[r2SCAN] ZrPd2Cd (Fm-3m): unit-cell volume = 282.3 Å³, number of formula units Z = 4, volume per atom = 17.65 Å³
[PBE] nickeline (NiAs) (P63/mmc): unit-cell volume = 58.19 Å³, number of atoms in the cell = 4
[r²SCAN+rVV10] Br3Cl (P-1): unit-cell volume = 255.0 Å³, number of formula units Z = 2
[r²SCAN+D3] Ca4LaO(BO3)3 (Cm): unit-cell volume = 460.1 Å³, number of formula units Z = 2
[r2SCAN] LaIrH6 (R-3m): unit-cell volume (hexagonal axes) = 232.6 Å³, number of atoms in the cell = 24
[PBEsol] BaZnTe2O7 (Ama2): unit-cell volume = 621.5 Å³, number of atoms in the cell = 44
[r2SCAN] TmAuGe (P6_3mc): unit-cell volume = 120.6 Å³, number of formula units Z = 2
[r2SCAN] Nd2ThSi4 (Immm): unit-cell volume (Z = 2) = 314.3 Å³, volume per atom = 22.45 Å³